the Sn6V6Ho (0001) surface (P6/mmm, hexagonal) (terminated by a half layer of Sn over Sn) was studied in DFT (r2SCAN), where its outward displacement of the outermost Sn atoms relative to the slab centre equals 0.08 angstrom.
Within hybrid DFT (HSE06), a magnesium antisite on the bismuth site in MgBi2O4 (C2/m, monoclinic) (remark: further charges may be stable) is found to have a (1−/1+) transition level above the valence band of 0.54 eV and a (1−/1+) transition level below the conduction band of 2.69 eV.